Formula, Symmetry, Functional, Result
BiPdRh, P4/nmm, DFT-r2SCAN, Im ε_inter at ħω = 3 eV 12; Im ε_inter at ħω = 5 eV 8.6
NiSrSb, P-6m2, r²SCAN+rVV10, Im ε_inter at ħω = 0.5 eV 1.6; Im ε_inter at ħω = 0.75 eV 32; Im ε_inter at ħω = 1 eV 11; Im ε_inter at ħω = 1.25 eV 11; Im ε_inter at ħω = 1.5 eV 7.4; Im ε_inter at ħω = 2 eV 8.2